According to r²SCAN, Hf₃Zr₃GeSi₂ in P6̄2m, no. 189 has a unit cell volume (9 atoms) of 176.1 Å³.
At the r2SCAN+rVV10 level, Ba₂As₂S₅ in Pca2₁, no. 29 shows a unit cell volume of 1906 Å³, a number of formula units Z of 8 and a volume per atom of 26.47 Å³.
At the PBE level, ZnB₂ZrO₆ in R3̄, no. 148 shows a unit cell volume (hexagonal axes, 30 atoms) of 307.8 Å³ and a volume per atom of 10.26 Å³.
At the PBEsol level, HfIn₃ in Fmmm, no. 69 shows a unit cell volume of 344.8 Å³, a number of atoms in the cell of 16 and a volume per atom of 21.55 Å³.
At the PBEsol level, Ti2Si in P4/nmm shows a unit cell volume of 91.66 Å³, a number of atoms in the cell of 6 and a volume per atom of 15.28 Å³.
According to r²SCAN, MgPt₄Al₃ in Pmma, no. 51 has a unit cell volume (Z = 2) of 233.6 Å³ and a volume per atom of 14.60 Å³.
At the PBEsol level, Cu₂Ga₂SeS₃ in I4/mmm, no. 139 shows a unit cell volume (16 atoms) of 257.9 Å³.
According to PBE, CSi₁₁ in Cm, no. 8 has a unit cell volume (24 atoms) of 444.2 Å³.
According to PBE, chalcopyrite silver gallium ditelluride has a unit cell volume (16 atoms) of 506.1 Å³.
According to r²SCAN, AcTh₂P₂ in I4₁/amd, no. 141 has a unit cell volume of 1216 Å³ and a number of formula units Z of 8.
According to r²SCAN, KErTe2 in R-3m (remark: doubtful: the cell isn't fully relaxed) has a unit cell volume (hexagonal axes) of 426.3 Å³, a number of formula units Z of 3 and a volume per atom of 35.52 Å³.
At the r²SCAN level, Ti2ZnIn in P4/mmm shows a unit cell volume of 68.25 Å³, a number of atoms in the cell of 4 and a volume per atom of 17.06 Å³.
According to r²SCAN, Na₆Ca₄(O₂)(SO₄)₆ in P3, no. 143 has a unit cell volume (42 atoms) of 527.9 Å³.
At the PET-OMAD-S (machine-learned potential) level, B₂Al₄N₃As₃ in Cm, no. 8 shows a unit cell volume (24 atoms) of 357.8 Å³.
According to PBE+D3(BJ)-ATM, TlGaSSe in P3m1, no. 156 has a unit cell volume (8 atoms) of 206.3 Å³ and a volume per atom of 25.79 Å³.
At the PBEsol level, ZrCoCu4 in F-43m shows a unit cell volume of 305.2 Å³, a number of formula units Z of 4 and a volume per atom of 12.72 Å³.
According to SevenNet-0 (machine-learned potential), yttrium orthoscandate in R32, no. 155 has a unit cell volume (hexagonal axes, 30 atoms) of 403.6 Å³.
At the HSE06+D3(BJ) level, CdThBr₆ in C2/m, no. 12 shows a unit cell volume (Z = 2) of 518.9 Å³ and a volume per atom of 32.43 Å³.
According to WC, CaAgCu₄ in F4̄3m, no. 216 has a unit cell volume (Z = 4) of 354.4 Å³ and a volume per atom of 14.77 Å³.
According to PBE, magnesia in Fm3̄m, no. 225 has a unit cell volume (Z = 4) of 76.60 Å³.
According to PBEsol, W3Mo2Ru in Amm2 has a unit cell volume (Z = 2) of 183.1 Å³ and a volume per atom of 15.26 Å³.
According to r2SCAN+rVV10, BaMo3As3 in P63/m has a unit cell volume (Z = 2) of 314.7 Å³.
At the r²SCAN level, LaPt₃ in Pm3̄m, no. 221 shows a unit cell volume of 74.84 Å³ and a number of atoms in the cell of 4.
According to r²SCAN, Mg₄Rh₂PtAu in R3̄m, no. 166 has a unit cell volume (hexagonal axes) of 366.5 Å³ and a number of atoms in the cell of 24.